| formula | symmetry | functional | remark | result |
|---|---|---|---|---|
| TiW | P21/m | r2SCAN | - | net moment 0.00 μB/formula unit |
| BaSrMn2O6 | Fm-3m | r2SCAN | - | magnetic moment per formula unit 0.00 μB |
| zinc beryllium sulfide (ZnBe2S3) | I4/mmm, #139 | r2SCAN+rVV10 | - | magnetic moment per formula unit 0.00 μB |
| potassium indium chloride (KInCl2) | Fm-3m, #225 | r2SCAN+rVV10 | - | net moment per formula unit 0.00 μB |
| Heusler FeCo2Ge | - | PBE | - | magnetic moment per formula unit 5.48 μB |
| MnCo2Tl3 | P4/mmm | AM05 | another spin order may be lower | magnetic moment 4.68 μB/formula unit |
| Cs2PoF6 | Fm-3m, #225 | r2SCAN | - | total magnetic moment per formula unit 0.00 μB |
| ScIrO4 | P21/c | r2SCAN | - | net magnetic moment 0.00 μB per formula unit |
| SrAcMnFeO6 | F-43m, #216 | r2SCAN+U | - | total magnetic moment per formula unit 8.0 μB |
| Ba4Mg2B3C9O15N9 | R3, #146 | HSE06 | - | total magnetic moment 0.00 μB/formula unit |
| ZnSc6S4 | C2/m | r2SCAN | - | total magnetic moment per formula unit 0.00 μB |
| CuGaI2 | P3m1 | HSE06+D3 | - | magnetic moment 0.00 μB per formula unit |